Simulation summary

CsNiBr4 (No. 12) | r2SCAN+U+rVV10 | unit cell volume: 761.5 Å³ | number of formula units Z: 4
Ti2ZrMoSi4 (No. 25) | r2SCAN | unit cell volume (Z = 1): 125.7 Å³ | volume per atom: 15.71 Å³
Pt2CoAl2 (No. 139) | PBEsol | unit cell volume: 139.8 Å³ | number of formula units Z: 2
NaCaCoH6 (No. 216) | MACE-MPA-0 (machine-learned potential) | unit cell volume (36 atoms): 341.7 Å³
Ni11Ge3Se2 (No. 139) | r2SCAN+rVV10 | unit cell volume (Z = 2): 402.9 Å³
K2TlTe6 (No. 44) | r2SCAN+rVV10 | unit cell volume (18 atoms): 671.9 Å³
InAu2Sb (No. 166) | r2SCAN | unit cell volume (hexagonal axes, 12 atoms): 274.4 Å³
Sn4SiGeN8 (Pm) | r2SCAN | unit cell volume: 207.3 Å³ | number of formula units Z: 1 | volume per atom: 14.81 Å³